Computed values

Formula  Space group  Method  Lowest Γ-point phonon frequency excluding acoustic modes (imaginary reported as negative) [cm⁻¹]
Sr5Te3SSe  Cm  r2SCAN  55.70